First-principles data

crystal  space group  theory  remark  magnetic moment [μB/formula unit]
CoAuIn  P3m1  HSEsol  another spin order may be lower  1.82
HfGe<sub>4</sub>O<sub>10</sub>  Pnnm, no. 58  r²SCAN  -  0.00